Calculated properties

r2SCAN run on AgPd6Se8 (space group R-3) finished: Pd–Se nearest-neighbor distance = 2.49 Å, Ag–Se nearest-neighbor distance = 2.62 Å
r2SCAN run on La2Rh4ZnSb3 (space group P-4m2) finished: Rh–Sb nearest-neighbor distance = 2.57 Å, Rh–Zn nearest-neighbor distance = 2.58 Å, La–Sb nearest-neighbor distance = 3.40 Å